{"compound": "MoTa2N3", "space_group": "No. 189", "method": "r2SCAN", "unit cell volume (6 atoms) [Å³]": 63.36}